Simulation summary

PBEsol run on PbSnS2 (Pmmn) finished: lowest zone-center optical phonon frequency (negative if imaginary) = -83.45 cm-1
r²SCAN shifted to the HSE06 gap + SOC run on Sr3PbH2 (Cmcm) finished: static index of refraction (electronic only) = 3.56, high-frequency relative permittivity = 12.7, n(589 nm) = 3.08, birefringence in the long-wavelength limit = 0.346, Δn(589 nm) = 0.625, photon energy at which the direct absorption coefficient reaches 1 μm⁻¹ = 0.80 eV
HSE06 run on Ag2MgSnS4 (I-4), N(S) finished: transition level ε(0/-) measured from the VBM = 0.72 eV, transition level ε(0/-) measured down from the CBM = 1.20 eV
HSE06+D3 run on ZnGa2SnAs4 (I-42m) finished: computed E_gap = 1.19 eV
r²SCAN+U run on Ca3Fe2Ge3O12 garnet finished: magnetization M = 0.00 μB per atom
r²SCAN with HSE06 band edges run on celestite (SrSO4), Cu(i), in the growth that favours it most finished: defect formation energy at the valence band maximum (q = +2) = -2.70 eV, defect formation energy at the valence band maximum (q = +1) = -1.00 eV, defect formation energy at the valence band maximum (q = 0) = 5.16 eV, defect formation energy at the valence band maximum (q = -1) = 9.40 eV
r2SCAN run on Sc2Pd4GaSn (R-3m) finished: plasma frequency = 4.50 eV, root mean square (RMS) electron velocity on the Fermi surface = 5.24 ×10⁵ m/s, electrical resistivity times electron MFP = 13.4 ×10⁻¹⁶ Ω m², minimum plasma frequency = 4.31 eV, largest principal value of ωp = 4.60 eV, product of bulk resistivity and mean free path (ρ0λ) along the optimal axis = 13.0 ×10⁻¹⁶ Ω m²
r²SCAN+rVV10 run on CdGa6As4Se4 (F-43m) finished: density = 5.22 g cm⁻³, formation energy with respect to competing phases = 91 meV/atom, E_coh = 3.32 eV atom⁻¹